{"compound": "monoclinic Bi2SeCl2", "space_group": "C2/m, #12", "method": "r²SCAN+rVV10", "electron density of states mass [m_e]": 1.0, "effective density of conduction states at 300 K [per cm³]": 2.7e+19, "distance to the next conduction band [eV]": 0.50, "hole mass [m_e]": 0.85, "hole density of states mass [m_e]": 1.0, "effective density of valence states at 300 K [per cm³]": 2.6e+19}
{"compound": "orthorhombic NaTl2Br3", "space_group": "Immm, #71", "method": "r²SCAN+rVV10", "electron density of states mass [m_e]": 0.70, "effective density of conduction states at 300 K [per cm³]": 1.5e+19, "distance to the next conduction band [eV]": 0.96, "hole mass [m_e]": 0.73, "hole density of states mass [m_e]": 1.3, "effective density of valence states at 300 K [per cm³]": 3.7e+19}
{"compound": "NaB(OH)4", "space_group": "P212121", "method": "r2SCAN meta-GGA", "electron density of states mass [m_e]": 0.54, "effective density of conduction states at 300 K [per cm³]": 9.9e+18, "distance to the next conduction band [eV]": 1.38, "hole mass [m_e]": 12, "hole density of states mass [m_e]": 17, "effective density of valence states at 300 K [per cm³]": 1.8e+21}
{"compound": "Ruddlesden-Popper SrSm2Al2O7", "method": "r2SCAN meta-GGA", "electron density of states mass [m_e]": 0.60, "effective density of conduction states at 300 K [per cm³]": 1.2e+19, "distance to the next conduction band [eV]": 1.35, "hole mass [m_e]": 1.5, "hole density of states mass [m_e]": 3.3, "effective density of valence states at 300 K [per cm³]": 1.5e+20}
{"compound": "C7H6Cl2OS", "space_group": "P212121", "method": "r²SCAN+rVV10", "electron density of states mass [m_e]": 4.2, "effective density of conduction states at 300 K [per cm³]": 2.2e+20, "distance to the next conduction band [eV]": 0.00, "hole mass [m_e]": 4.3, "hole density of states mass [m_e]": 5.3, "effective density of valence states at 300 K [per cm³]": 3.1e+20}
{"compound": "C10H13Cl3CoN4", "space_group": "Cc", "method": "r²SCAN+rVV10", "electron density of states mass [m_e]": 4.6, "effective density of conduction states at 300 K [per cm³]": 2.5e+20, "distance to the next conduction band of its spin [eV]": 0.00, "distance to the conduction bottom of the other spin [eV]": 0.70, "hole mass [m_e]": 36, "hole density of states mass [m_e]": 10}
{"compound": "Li3Ge3P7", "space_group": "P21/m", "method": "r2SCAN meta-GGA", "electron density of states mass [m_e]": 0.41, "effective density of conduction states at 300 K [per cm³]": 6.7e+18, "distance to the next conduction band [eV]": 0.27, "hole mass [m_e]": 0.48, "hole density of states mass [m_e]": 0.87, "effective density of valence states at 300 K [per cm³]": 2e+19}
{"compound": "Na3Dy3PaS8", "space_group": "R-3m", "method": "r2SCAN meta-GGA", "electron density of states mass [m_e]": 0.58, "effective density of conduction states at 300 K [per cm³]": 1.1e+19, "distance to the next conduction band of its spin [eV]": 0.05, "distance to the conduction bottom of the other spin [eV]": 0.10, "hole density of states mass [m_e]": 10, "effective density of valence states at 300 K [per cm³]": 8.5e+20}
{"compound": "monoclinic K2TeCl6", "space_group": "P21/c, #14", "method": "r²SCAN+rVV10", "electron density of states mass [m_e]": 1.1, "effective density of conduction states at 300 K [per cm³]": 2.8e+19, "distance to the next conduction band [eV]": 0.02, "hole mass [m_e]": 3.0, "hole density of states mass [m_e]": 3.9, "effective density of valence states at 300 K [per cm³]": 1.9e+20}
{"compound": "PbTiF6", "space_group": "R-3m", "method": "r2SCAN meta-GGA", "electron density of states mass [m_e]": 12, "effective density of conduction states at 300 K [per cm³]": 1.1e+21, "distance to the next conduction band [eV]": 0.00, "hole mass [m_e]": 2.3, "hole density of states mass [m_e]": 5.4, "effective density of valence states at 300 K [per cm³]": 3.1e+20}
{"compound": "Bi14O20(SO4)", "space_group": "Cm", "method": "r2SCAN meta-GGA", "electron density of states mass [m_e]": 1.0, "effective density of conduction states at 300 K [per cm³]": 2.7e+19, "distance to the next conduction band [eV]": 0.22, "hole mass [m_e]": 12, "hole density of states mass [m_e]": 8.3, "effective density of valence states at 300 K [per cm³]": 6e+20}
{"compound": "TlBeCrTe3", "space_group": "P21/m", "method": "r²SCAN+rVV10", "electron density of states mass [m_e]": 5.1, "effective density of conduction states at 300 K [per cm³]": 2.9e+20, "distance to the next conduction band of its spin [eV]": 0.00, "hole mass [m_e]": 0.65, "hole density of states mass [m_e]": 1.6, "effective density of valence states at 300 K [per cm³]": 5e+19}
{"compound": "cubic Cs2NaPrF6", "space_group": "Fm-3m, #225", "method": "r2SCAN meta-GGA", "electron density of states mass [m_e]": 0.47, "effective density of conduction states at 300 K [per cm³]": 8e+18, "distance to the next conduction band [eV]": 0.53, "hole mass [m_e]": 26, "hole density of states mass [m_e]": 44, "effective density of valence states at 300 K [per cm³]": 7.3e+21}
{"compound": "monoclinic InGeF3", "space_group": "P21/m, #11", "method": "r²SCAN+rVV10", "electron density of states mass [m_e]": 1.1, "effective density of conduction states at 300 K [per cm³]": 3e+19, "distance to the next conduction band [eV]": 0.79, "hole mass [m_e]": 1.6, "hole density of states mass [m_e]": 3.4, "effective density of valence states at 300 K [per cm³]": 1.6e+20}
{"compound": "monoclinic RhSbP", "space_group": "P21/c, #14", "method": "r2SCAN meta-GGA", "electron density of states mass [m_e]": 2.0, "effective density of conduction states at 300 K [per cm³]": 7.2e+19, "distance to the next conduction band [eV]": 0.00, "hole mass [m_e]": 0.33, "hole density of states mass [m_e]": 0.98, "effective density of valence states at 300 K [per cm³]": 2.4e+19}
{"compound": "monoclinic Cs3NpF6", "space_group": "C2/m, #12", "method": "r2SCAN meta-GGA", "electron density of states mass [m_e]": 0.32, "effective density of conduction states at 300 K [per cm³]": 4.6e+18, "distance to the next conduction band of its spin [eV]": 0.65, "distance to the conduction bottom of the other spin [eV]": 0.09, "hole density of states mass [m_e]": 22, "effective density of valence states at 300 K [per cm³]": 2.5e+21}
{"compound": "rhombohedral Ba2Zr7O16", "space_group": "R-3, #148", "method": "r2SCAN meta-GGA", "electron density of states mass [m_e]": 6.0, "effective density of conduction states at 300 K [per cm³]": 3.7e+20, "distance to the next conduction band [eV]": 0.23, "hole mass [m_e]": 3.3, "hole density of states mass [m_e]": 3.7, "effective density of valence states at 300 K [per cm³]": 1.8e+20}
{"compound": "orthorhombic ErFeO3", "space_group": "Pnma, #62", "method": "r²SCAN+U", "electron density of states mass [m_e]": 3.4, "effective density of conduction states at 300 K [per cm³]": 1.6e+20, "distance to the next conduction band of its spin [eV]": 0.00, "hole mass [m_e]": 3.2, "hole density of states mass [m_e]": 4.5, "effective density of valence states at 300 K [per cm³]": 2.4e+20}
{"compound": "orthorhombic RbKAu2S2", "space_group": "Amm2, #38", "method": "r²SCAN+rVV10", "electron density of states mass [m_e]": 0.81, "effective density of conduction states at 300 K [per cm³]": 1.8e+19, "distance to the next conduction band [eV]": 0.16, "hole mass [m_e]": 1.1, "hole density of states mass [m_e]": 1.2, "effective density of valence states at 300 K [per cm³]": 3.4e+19}
{"compound": "triclinic NH4Zn4(NH3)(PO4)3", "space_group": "P-1, #2", "method": "r2SCAN meta-GGA", "electron density of states mass [m_e]": 0.49, "effective density of conduction states at 300 K [per cm³]": 8.6e+18, "distance to the next conduction band [eV]": 0.51, "hole mass [m_e]": 13, "hole density of states mass [m_e]": 8.4, "effective density of valence states at 300 K [per cm³]": 6.1e+20}
{"compound": "orthorhombic LiTa2SbO8", "space_group": "Cmmm, #65", "method": "r2SCAN meta-GGA", "electron density of states mass [m_e]": 0.98, "effective density of conduction states at 300 K [per cm³]": 2.4e+19, "distance to the next conduction band [eV]": 1.60, "hole mass [m_e]": 1.9, "hole density of states mass [m_e]": 1.8, "effective density of valence states at 300 K [per cm³]": 6.3e+19}
{"compound": "Cs3Na2I3Br2", "space_group": "I4/mmm", "method": "r²SCAN+rVV10", "electron density of states mass [m_e]": 0.35, "effective density of conduction states at 300 K [per cm³]": 5.2e+18, "distance to the next conduction band [eV]": 0.50, "hole mass [m_e]": 2.5, "hole density of states mass [m_e]": 5.1, "effective density of valence states at 300 K [per cm³]": 2.9e+20}
{"compound": "monoclinic CdP2O6", "space_group": "C2/c, #15", "method": "r2SCAN meta-GGA", "electron density of states mass [m_e]": 0.51, "effective density of conduction states at 300 K [per cm³]": 9.1e+18, "distance to the next conduction band [eV]": 1.50, "hole mass [m_e]": 3.3, "hole density of states mass [m_e]": 3.5, "effective density of valence states at 300 K [per cm³]": 1.7e+20}
{"compound": "triclinic C12H16Cl2CuN4O8", "space_group": "P-1, #2", "method": "r²SCAN+rVV10", "electron density of states mass [m_e]": 17, "effective density of conduction states at 300 K [per cm³]": 1.8e+21, "distance to the next conduction band of its spin [eV]": 1.03, "distance to the conduction bottom of the other spin [eV]": 1.01, "hole density of states mass [m_e]": 13, "effective density of valence states at 300 K [per cm³]": 1.2e+21}
{"compound": "NaUO2(BO3)", "space_group": "Pbcm", "method": "r2SCAN meta-GGA", "electron density of states mass [m_e]": 21, "effective density of conduction states at 300 K [per cm³]": 2.4e+21, "distance to the next conduction band [eV]": 0.00, "hole mass [m_e]": 1.2, "hole density of states mass [m_e]": 3.6, "effective density of valence states at 300 K [per cm³]": 1.7e+20}
{"compound": "RbCuBr2F", "space_group": "P21/m", "method": "r²SCAN+rVV10", "electron density of states mass [m_e]": 7.0, "effective density of conduction states at 300 K [per cm³]": 4.6e+20, "distance to the next conduction band of its spin [eV]": 0.00, "hole mass [m_e]": 3.0, "hole density of states mass [m_e]": 4.8, "effective density of valence states at 300 K [per cm³]": 2.7e+20}
{"compound": "tetragonal KTl2NpF8", "space_group": "I-4m2, #119", "method": "r2SCAN meta-GGA", "electron density of states mass [m_e]": 9.2, "effective density of conduction states at 300 K [per cm³]": 7e+20, "distance to the next conduction band of its spin [eV]": 0.34, "distance to the conduction bottom of the other spin [eV]": 1.41, "hole mass [m_e]": 4.1, "hole density of states mass [m_e]": 3.7}
{"compound": "monoclinic BaCaNiF7", "space_group": "P21/c, #14", "method": "r²SCAN+U", "electron density of states mass [m_e]": 12, "effective density of conduction states at 300 K [per cm³]": 1e+21, "distance to the next conduction band of its spin [eV]": 0.01, "hole mass [m_e]": 26, "hole density of states mass [m_e]": 18, "effective density of valence states at 300 K [per cm³]": 1.9e+21}
{"compound": "Na2TlGaBr4", "space_group": "P2/m", "method": "r²SCAN+rVV10", "electron density of states mass [m_e]": 0.75, "effective density of conduction states at 300 K [per cm³]": 1.6e+19, "distance to the next conduction band [eV]": 0.06, "hole mass [m_e]": 0.83, "hole density of states mass [m_e]": 1.1, "effective density of valence states at 300 K [per cm³]": 3e+19}
{"compound": "trigonal RbCuGa2Cl8", "space_group": "P-3, #147", "method": "r²SCAN+rVV10", "electron density of states mass [m_e]": 0.49, "effective density of conduction states at 300 K [per cm³]": 8.5e+18, "distance to the next conduction band [eV]": 0.81, "hole mass [m_e]": 33, "hole density of states mass [m_e]": 30, "effective density of valence states at 300 K [per cm³]": 4.2e+21}
{"compound": "RbCuPu2S4", "space_group": "Cmcm", "method": "r2SCAN meta-GGA", "electron density of states mass [m_e]": 4.5, "effective density of conduction states at 300 K [per cm³]": 2.4e+20, "distance to the next conduction band of its spin [eV]": 0.00, "hole mass [m_e]": 2.9, "hole density of states mass [m_e]": 2.8, "effective density of valence states at 300 K [per cm³]": 1.2e+20}
{"compound": "K3Y3PuS8", "space_group": "R-3m", "method": "r²SCAN+rVV10", "electron density of states mass [m_e]": 6.8, "effective density of conduction states at 300 K [per cm³]": 4.4e+20, "distance to the next conduction band of its spin [eV]": 0.09, "distance to the conduction bottom of the other spin [eV]": 1.15, "hole mass [m_e]": 2.1, "hole density of states mass [m_e]": 2.0}